PET-OMAD-S (machine-learned potential) run on trigonal Ru3Si2Zr (P-3m1) finished: volume of the unit cell (Z = 1) = 82.52 Å³
PET-OMAD-S (machine-learned potential) run on beta-tin Si (I41/amd) finished: volume of the unit cell (4 atoms) = 60.18 Å³, volume per atom = 15.04 Å³
PET-MAD-S 1.6 (machine-learned potential) run on orthorhombic CaCuIrLa (Amm2) finished: volume of the unit cell (8 atoms) = 187.0 Å³
r2SCAN+rVV10 run on Na8Au2Te5Cl30 (P-1) finished: volume of the unit cell = 1192 Å³, number of atoms in the cell = 45, volume per atom = 26.48 Å³
PBE run on rhombohedral ordered In0.4Al0.6As0.8Sb0.2 (R3m) finished: volume of the unit cell (hexagonal axes) = 815.1 Å³, number of atoms in the cell = 30, volume per atom = 27.17 Å³
PET-OMat-S (machine-learned potential) run on gamma-Fe (remark: not the ground state) finished: volume of the unit cell (4 atoms) = 41.32 Å³
PET-OMat-S (machine-learned potential) run on tetragonal CoTa (P4/mmm) (remark: not the ground state) finished: volume of the unit cell = 29.11 Å³, number of atoms in the cell = 2
PET-MAD-S 1.6 (machine-learned potential) run on Sc2CuAgTe4 (Ima2) finished: volume of the unit cell = 832.5 Å³, number of formula units Z = 4